ScBiSb2Se2Te4 [Pm], +1% biaxial strain in the (010) plane by PET-MAD-S 1.6+D3(BJ) (machine-learned potential) => average volume per atom 31 Å³ per atom
orthorhombic CaLa3Pt2 [Pmc21, #26] by r²SCAN => average volume per atom 29 Å³ per atom
tetragonal MgNb2Ti [P4/mmm, #123] by HISS+SOC => average volume per atom 18 Å³ per atom
K3H(CO3) [R-3c] by r2SCAN+rVV10 => average volume per atom 16 Å³ per atom
tetragonal Ba4Bi3CuO12 [I4/mmm, #139] by r2SCAN+U => average volume per atom 15 Å³ per atom
KPbIrH6 [P3m1] by GGA-PBEsol => average volume per atom 13 Å³ per atom
W0.5Fe0.5 [Im-3m, #229], configurationally random alloy by r²SCAN => average volume per atom 14 Å³ per atom
monoclinic ClCsKO2 [Cm, #8] by MACE-MPA-0 (machine-learned potential) => average volume per atom 29 Å³ per atom
monoclinic AlAsInP [Cc, #9] by TM => average volume per atom 24 Å³ per atom
LaNi2Ge2 [I4/mmm] by r²SCAN => average volume per atom 17 Å³ per atom
tetragonal In4Pd3Rh [P4/mmm, #123] by r²SCAN => average volume per atom 17 Å³ per atom
monoclinic Br3ClSr4Te2 [Cm, #8] by r2SCAN+D3(BJ) => average volume per atom 34 Å³ per atom